{"compound": "RbZnAs", "space_group": "P6̄m2, hexagonal", "method": "PBEsol", "unit cell volume (3 atoms) [Å³]": 83.01}
{"compound": "Ti₄Ge₂Ni₅Si", "space_group": "C2, monoclinic", "method": "PBEsol", "unit-cell volume (24 atoms) [Å³]": 314.5}
{"compound": "scheelite-type hafnium silicate", "method": "PET-OMAD-S (machine-learned potential)", "conventional cell volume (24 atoms) [Å³]": 230.7, "volume per atom [Å³]": 9.613}
{"compound": "TaOI₂", "space_group": "C2/m, monoclinic", "method": "HSE06+D3", "unit-cell volume [Å³]": 409.3, "number of atoms in the cell": 16, "volume per atom [Å³]": 25.58}
{"compound": "Sc₆SbS₅", "space_group": "C2/m, monoclinic", "method": "r2SCAN", "volume of the conventional unit cell (24 atoms) [Å³]": 455.0}
{"compound": "In₄Hf₃O₁₂", "space_group": "R3, rhombohedral", "method": "r2SCAN", "cell volume (hexagonal axes, Z = 3) [Å³]": 694.8}
{"compound": "Pb₅Zr₂Ti₃O₁₅ (PZT 40/60)", "space_group": "Cm, monoclinic", "method": "r2SCAN", "volume of the unit cell [Å³]": 678.5, "number of atoms in the cell": 50, "volume per atom [Å³]": 13.57}
{"compound": "NdSbTe", "space_group": "P4/nmm, tetragonal", "method": "r2SCAN+rVV10", "unit-cell volume (Z = 2) [Å³]": 178.2}
{"compound": "InAlN₂", "space_group": "R3̄m, rhombohedral", "method": "LDA", "unit cell volume (hexagonal axes) [Å³]": 121.6, "number of formula units Z": 3, "volume per atom [Å³]": 10.13}
{"compound": "CaMgCu2Ge2", "space_group": "P-3m1", "method": "r2SCAN", "volume of the unit cell (6 atoms) [Å³]": 106.2}
{"compound": "B33 ZrPd", "method": "HSEsol", "conventional cell volume (8 atoms) [Å³]": 147.4}
{"compound": "C14H12Cl2O2", "space_group": "P-1", "method": "r2SCAN+rVV10", "unit cell volume (60 atoms) [Å³]": 601.8}
{"compound": "Ga₂NP", "space_group": "P6̄m2, hexagonal", "method": "r2SCAN+D3(BJ)", "unit cell volume (4 atoms) [Å³]": 70.09}
{"compound": "Ge₃C", "space_group": "P3m1, trigonal", "method": "PET-OMAD-S (machine-learned potential)", "volume of the unit cell (Z = 2) [Å³]": 134.5}
{"compound": "MoSn3S8", "space_group": "R-3m", "method": "PET-OMat-S (machine-learned potential)", "remark": "not the ground state", "conventional cell volume (hexagonal axes) [Å³]": 876.0, "number of formula units Z": 3}
{"compound": "BaIr₂GaP", "space_group": "I4mm, tetragonal", "method": "r2SCAN", "unit cell volume (10 atoms) [Å³]": 207.4}
{"compound": "Ga7PAs6", "space_group": "R3m", "method": "PET-OMat-S (machine-learned potential)", "unit cell volume (hexagonal axes, Z = 3) [Å³]": 982.0}
{"compound": "Sr₂ScRuO₆", "space_group": "C2/m, monoclinic", "method": "HSE06", "unit cell volume [Å³]": 252.4, "number of atoms in the cell": 20, "volume per atom [Å³]": 12.62}
{"compound": "La2MnI", "space_group": "Fd-3m", "method": "PBE", "cell volume V [Å³]": 2088, "number of atoms in the cell": 64}
{"compound": "Mn2CoGa", "space_group": "P4/mmm", "method": "MS-B86bl", "unit cell volume (4 atoms) [Å³]": 51.30}
{"compound": "BaCaAuAs", "space_group": "F4̄3m, cubic", "method": "TM", "unit-cell volume [Å³]": 433.8, "number of atoms in the cell": 16}
{"compound": "Zr₃NbV₄Ge₄", "space_group": "I4mm, tetragonal", "method": "r2SCAN", "volume of the conventional unit cell [Å³]": 394.4, "number of formula units Z": 2, "volume per atom [Å³]": 16.43}
{"compound": "CdHgZnS₃", "space_group": "P3m1, trigonal", "method": "Stillinger-Weber (force field)", "cell volume [Å³]": 138.6, "number of atoms in the cell": 6, "volume per atom [Å³]": 23.09}
{"compound": "Cs₂AuO₂Br", "space_group": "Cmcm, orthorhombic", "method": "r2SCAN+rVV10", "conventional cell volume [Å³]": 627.6, "number of formula units Z": 4, "volume per atom [Å³]": 26.15}